DFT results

tetragonal NaAlSe2 in I-42d, tetragonal | PET-OMat-S (machine-learned potential) | volume of the unit cell (Z = 4) 434.7 Å³
Sc2S in I4/mmm | rMS-RPBEl | volume of the unit cell 218.0 Å³ | number of formula units Z 4
CuSi4O8N2Cl in P21/m | r2SCAN+rVV10 | volume of the unit cell 486.1 Å³ | number of atoms in the cell 32
orthorhombic EuDy2S4 in Pnma, orthorhombic | r2SCAN | volume of the unit cell (28 atoms) 671.4 Å³
orthorhombic Nb3MoCN2 in Immm, orthorhombic | r2SCAN+rVV10 | volume of the unit cell (Z = 2) 164.1 Å³ | volume per atom 11.72 Å³
monoclinic FeCo3B4 in Pm, monoclinic | r2SCAN | volume of the unit cell 61.36 Å³ | number of formula units Z 1
SrTaNO2 in P4mm | PBEsol | volume of the unit cell (5 atoms) 66.29 Å³
vacancy-ordered double perovskite cesium hexaiodoplatinate | PET-MAD-S 1.6 (machine-learned potential) | volume of the unit cell 1526 Å³ | number of atoms in the cell 36
fluorpyromorphite (Pb5(PO4)3F) | r2SCAN | volume of the unit cell (42 atoms) 628.3 Å³
tetragonal lithium orthothiophosphate (Li3PS4) in I-42m, tetragonal | LDA | volume of the unit cell 292.5 Å³ | number of atoms in the cell 16
orthorhombic CsAuO in Cmcm, orthorhombic | PBEsol | volume of the unit cell (Z = 4) 356.0 Å³
orthorhombic BaSrY2S5 in Cmcm, orthorhombic | r2SCAN | volume of the unit cell (36 atoms) 956.9 Å³
orthorhombic Cu2GeS2Se in Imm2, orthorhombic | MACE-MPA-0 (machine-learned potential) | volume of the unit cell (12 atoms) 237.2 Å³
monoclinic ordered CuAlSe0.5S1.5 in C2, monoclinic | HSE06 | volume of the unit cell (16 atoms) 311.0 Å³
orthorhombic CuGePSe in Pca21, orthorhombic | r2SCAN | volume of the unit cell 324.5 Å³ | number of atoms in the cell 16
MoCrB8 in C2/m | PET-OMat-S (machine-learned potential) | volume of the unit cell (20 atoms) 160.4 Å³ | volume per atom 8.021 Å³